First-principles data

Task: estimate the DFT-r2SCAN result for Ag6GeF12 in R-3.
Answer: bulk modulus 62 GPa

Q: What does DFT-r2SCAN give for Bi2MgO5 in P21/c, no. 14?
A: The bulk modulus is 72 GPa.

Task: estimate the DFT-r2SCAN result for YMgAgIn in F-43m, no. 216.
Answer: bulk modulus 65 GPa

Task: estimate the r2SCAN+rVV10 result for SnSbSe2 in P21/m, no. 11.
Answer: bulk modulus 28 GPa

Q: What does r2SCAN+rVV10 give for NiPd2P4S2 in P21/c?
A: The bulk modulus is 80 GPa.

Task: estimate the DFT-r2SCAN result for Sm10Au3As8O10 in I4/m, no. 87.
Answer: bulk modulus 93 GPa

Q: What does DFT-r2SCAN give for W3Be4B4 in Immm?
A: The bulk modulus is 268 GPa.

Q: What does PET-OMat-S (machine-learned potential) give for Fe3Ni5 in P2/m, no. 10?
A: The bulk modulus is 164 GPa.

Q: What does DFT-PBEsol give for YNi3ZnAl in P2/m, no. 10?
A: The bulk modulus is 136 GPa.

Q: What does PET-OMat-S (machine-learned potential) give for Zr3Co2PdAl3 in P-62m, no. 189?
A: The bulk modulus is 134 GPa.

Q: What does PET-MAD-S 1.6+D3(BJ) (machine-learned potential) give for IrTeCl in P3m1?
A: The bulk modulus is 42 GPa.

Task: estimate the r2SCAN+rVV10 result for NpH3CPO5 in P-1, no. 2.
Answer: bulk modulus 27 GPa